Computed values

With r2SCAN meta-GGA, we obtain for RhSn4 [R-3m] a volumetric mass density of 7.87 g cm⁻³, an energy relative to competing phases of 91 meV per atom, an atomization energy per atom of 3.85 eV/atom and a density of states at the Fermi level of 0.55 per eV per atom.
Calculations on PbCu2O2 [C2/c] with r2SCAN meta-GGA yield a volumetric mass density of 8.09 g cm⁻³, an energy relative to competing phases of 11 meV per atom and an atomization energy per atom of 4.05 eV/atom.
With r2SCAN meta-GGA, we obtain for MnPdCuSn [R-3m] a volumetric mass density of 9.09 g cm⁻³, an atomization energy per atom of 3.89 eV/atom and a density of states at the Fermi level of 0.34 per eV per atom.
With r2SCAN meta-GGA, we obtain for defect chalcopyrite MnGa2S4 a volumetric mass density of 3.50 g cm⁻³, an energy relative to competing phases of -17 meV per atom and an atomization energy per atom of 3.88 eV/atom. In the lab, MnGa2S4 (α, C2/c) shows a density of 3.6 g/cm³ (X-ray density).
Calculations on Pb4SbF11 [I4] with r2SCAN meta-GGA yield a volumetric mass density of 7.10 g cm⁻³, an energy relative to competing phases of 19 meV per atom and an atomization energy per atom of 4.00 eV/atom.
With r2SCAN+rVV10, we obtain for Ag2CuSbS3 [Cc] a volumetric mass density of 5.65 g cm⁻³ and an atomization energy per atom of 3.42 eV/atom.
With r2SCAN meta-GGA, we obtain for ThFe8Ga4 [I4/mmm] a volumetric mass density of 8.57 g cm⁻³, an energy relative to competing phases of 52 meV per atom, an atomization energy per atom of 4.40 eV/atom and a density of states at the Fermi level of 0.37 per eV per atom.
With r2SCAN meta-GGA, we obtain for ScAlSi2O7 [C2] a volumetric mass density of 3.48 g cm⁻³, an energy relative to competing phases of 34 meV per atom and an atomization energy per atom of 6.61 eV/atom.
Calculations on InHSe2 [Cmc21] with vdW-DF-cx yield a volumetric mass density of 5.03 g cm⁻³ and an energy relative to competing phases of 24 meV per atom.
With r2SCAN meta-GGA, we obtain for Ba2CoH5 [I4mm] a volumetric mass density of 4.60 g cm⁻³, an energy relative to competing phases of 47 meV per atom and an atomization energy per atom of 3.06 eV/atom.
Calculations on DyMg7 [Im-3m] with DFT (PBE) yield a volumetric mass density of 2.84 g cm⁻³, an energy relative to competing phases of 36 meV per atom and a density of states at the Fermi level of 0.55 per eV per atom.
Calculations on SrCa3PtO6 [R-3c] with r2SCAN meta-GGA yield a volumetric mass density of 5.67 g cm⁻³, an energy relative to competing phases of 82 meV per atom and an atomization energy per atom of 5.29 eV/atom.
Calculations on SbSeS [R3m] with DFT (PBEsol) yield a volumetric mass density of 5.39 g cm⁻³ and a density of states at the Fermi level of 0.43 per eV per atom.
Calculations on ScCoC [P42/mmc] with r2SCAN meta-GGA yield a volumetric mass density of 4.93 g cm⁻³, an atomization energy per atom of 5.84 eV/atom and a density of states at the Fermi level of 0.38 per eV per atom.
With DFT (PBE), we obtain for AlCrSe3 [Pnma] a volumetric mass density of 4.31 g cm⁻³, an energy relative to competing phases of -20 meV per atom and an atomization energy per atom of 3.80 eV/atom.
With DFT (PBE), we obtain for Gd5Mn2O12 [C2/m] a volumetric mass density of 7.16 g cm⁻³, an energy relative to competing phases of -12 meV per atom, an atomization energy per atom of 6.23 eV/atom and a density of states at the Fermi level of 0.37 per eV per atom.
Calculations on V2ZnC [R-3m] with r2SCAN meta-GGA yield a volumetric mass density of 6.33 g cm⁻³, an energy relative to competing phases of 26 meV per atom, an atomization energy per atom of 5.02 eV/atom and a density of states at the Fermi level of 0.54 per eV per atom.
Calculations on MoCl3 [R-3] with r2SCAN+rVV10 yield a volumetric mass density of 3.64 g cm⁻³, an energy relative to competing phases of -88 meV per atom and an atomization energy per atom of 3.75 eV/atom. In the lab, MoCl3 (α, C2/m) shows a density of 3.74 g/cm³.
With DFT (PBE), we obtain for Pt2HgPb3 [P-6m2] a volumetric mass density of 12.83 g cm⁻³, an energy relative to competing phases of 37 meV per atom, an atomization energy per atom of 3.48 eV/atom and a density of states at the Fermi level of 0.54 per eV per atom.
With optB86b-vdW, we obtain for NaReO4 [I-4] a volumetric mass density of 2.28 g cm⁻³ and an energy relative to competing phases of 102 meV per atom. Experiment gives NaReO4 (I41/a) a density of 5.39 g/cm³.
With DFT (PBE), we obtain for SrCO3 [Pnma] a volumetric mass density of 3.30 g cm⁻³, an energy relative to competing phases of 32 meV per atom and an atomization energy per atom of 6.03 eV/atom. Experiment gives it a density of 3.72 g/cm³ (strontianite, specific gravity).
Calculations on CsPbF3 [R-3c] with r2SCAN+rVV10 yield a volumetric mass density of 6.05 g cm⁻³ and an atomization energy per atom of 4.04 eV/atom. As measured, CsPbF3 (Pm-3m) has a density of 6 g/cm³.
Calculations on VCrSi4 [Cmmm] with r2SCAN meta-GGA yield a volumetric mass density of 4.92 g cm⁻³, an energy relative to competing phases of 51 meV per atom, an atomization energy per atom of 4.79 eV/atom and a density of states at the Fermi level of 0.38 per eV per atom.
With r2SCAN meta-GGA, we obtain for LuNiAlSi2 [I-4m2] a volumetric mass density of 6.87 g cm⁻³, an energy relative to competing phases of 78 meV per atom, an atomization energy per atom of 4.98 eV/atom and a density of states at the Fermi level of 0.32 per eV per atom.